K2GeH6 in P-3m1 | PBEsol | cell volume 111.0 Å³ | number of formula units Z 1 | volume per atom 12.33 Å³
CaMg5P4 in P-3m1 | r2SCAN | cell volume 204.8 Å³ | number of atoms in the cell 10